Crystal  Space group  Theory  Result
I-42d MgGeP2(001) on top of P-4m2 InGaAs2(001) [zincblende (100)]  -  r2SCAN+rVV10  shortest distance across 2.40 Å
nickel copper germanide Ni3CuGe2  Imma  r2SCAN  plasma frequency 4.71 eV; rms Fermi velocity 4.74 ×10⁵ m/s; resistivity times mean free path 11.2 ×10⁻¹⁶ Ω m²; lowest plasma frequency 4.37 eV; highest plasma frequency 5.18 eV; resistivity times mean free path along best axis 9.50 ×10⁻¹⁶ Ω m²